Computed values

MACE-MPA-0 (machine-learned potential) predicts that CaNi2O4 in I4_1/a, No. 88 has a volume of the conventional unit cell of 314.3 Å³, a number of atoms in the cell of 28 and a volume per atom of 11.22 Å³.
r2SCAN predicts that NbCu4 in I-4, No. 82 has a unit cell volume (Z = 12) of 772.2 Å³.
SCAN predicts that TaSe4 in P4/mcc, No. 124 has a unit cell volume of 225.6 Å³ and a number of atoms in the cell of 10.
B3LYP gives Ca3TbAlTi3O12 in Pc, No. 7 a cell volume (Z = 2) of 444.4 Å³ and a volume per atom of 11.11 Å³.
r2SCAN predicts that AcPdGe3 in I4mm, No. 107 has a conventional cell volume (10 atoms) of 211.6 Å³.
r2SCAN gives TiMo3N3 in Pm-3m, No. 221 a unit cell volume of 75.46 Å³, a number of formula units Z of 1 and a volume per atom of 10.78 Å³.
rVV10 predicts that Hg3Bi2I2 in P-1, No. 2 (remark: doubtful: it relaxed to a cell whose proportions differ from the given one's by over 8%) has a cell volume V (Z = 1) of 275.6 Å³ and a volume per atom of 39.37 Å³.
vdW-DF predicts that WPF in P-6m2, No. 187 has a cell volume V of 97.58 Å³ and a number of atoms in the cell of 6.
r2SCAN gives Hf2TiN3 in P-3m1 a conventional cell volume (Z = 1) of 65.67 Å³.
revTPSS predicts that InGaAsSb in Pmm2, No. 25 has a unit cell volume (8 atoms) of 229.2 Å³ and a volume per atom of 28.65 Å³.
r2SCAN predicts that L12 ScPt3 has a unit cell volume (Z = 1) of 62.96 Å³.
r2SCAN gives IrO3 in R-3c, No. 167 a unit cell volume (hexagonal axes, Z = 6) of 255.2 Å³ and a volume per atom of 10.63 Å³.